Simulation summary

| Formula | Space group | Functional | Remark | Result | measured |
|---|---|---|---|---|---|
| Na$_{2}$RbAsO$_{4}$ | I$\bar{4}$2m, No. 121 | r2SCAN | - | E$_{hull}$ 1 meV atom⁻¹; cohesion energy 4.01 eV/atom; calculated density 3.60 g/cm^3 | - |
| PdPoI$_{2}$ | P2$_{1}$/m, No. 11 | r2SCAN+rVV10 | - | E$_{hull}$ 0.0 meV atom⁻¹; cohesion energy 2.75 eV/atom; calculated density 7.41 g/cm^3; formation energy per atom including spin-orbit coupling -0.260 eV/atom | - |
| CeAgO$_{5}$As | C2/c, No. 15 | r2SCAN | - | E$_{hull}$ 35 meV atom⁻¹; cohesion energy 4.98 eV/atom; calculated density 5.25 g/cm^3 | - |
| Ce$_{2}$BaCs$_{3}$S$_{6}$ | C2/m, No. 12 | r2SCAN+rVV10 | - | E$_{hull}$ 0.0 meV atom⁻¹; cohesion energy 4.68 eV/atom; calculated density 4.32 g/cm^3 | - |
| Pd$_{2}$Am | Fd$\bar{3}$m, No. 227 | r2SCAN | One compound that might be among its lowest competing phases, Am10Pd21 (structure by analogy, space group C2/m, with 62 atoms in its primitive cell), went uncalculated, so the energy above the hull may be too low | E$_{hull}$ 0.0 meV atom⁻¹ | - |
| GaLi$_{3}$GeO$_{5}$ | Pna2$_{1}$, No. 33 | r2SCAN | - | E$_{hull}$ 0.0 meV atom⁻¹; cohesion energy 4.74 eV/atom; calculated density 3.81 g/cm^3 | - |
| CrGdS$_{3}$ | Pnma, No. 62 | r2SCAN | - | E$_{hull}$ 11 meV atom⁻¹; cohesion energy 4.97 eV/atom; calculated density 5.50 g/cm^3 | CrGdS3 (monoclinic, P21/c): density = 5.29 g/cm³ (X-ray density) |
| SnMgGeBr$_{6}$ | P4$_{2}$nm, No. 102 | r2SCAN+rVV10 | - | E$_{hull}$ 72 meV atom⁻¹; cohesion energy 2.99 eV/atom; calculated density 4.19 g/cm^3; formation energy per atom including spin-orbit coupling -0.957 eV/atom | - |